DFT results

With r²SCAN+rVV10, we obtain for P-AuBr an exfoliation energy of 16.2 meV/Å².
Calculations on orthorhombic LuCl2F (space group Immm, orthorhombic) with optB86b-vdW yield an exfoliation energy of 14.6 meV/Å².
Calculations on orthorhombic W2TeSeS2 (space group Pmn21, orthorhombic) with r²SCAN+D4 yield an exfoliation energy of 23.3 meV/Å².
Calculations on FeOCl-type ZrNBr with optB86b-vdW yield an exfoliation energy of 16.4 meV/Å² and a depth of a free layer's lowest empty level below the vacuum's of 4.71 eV.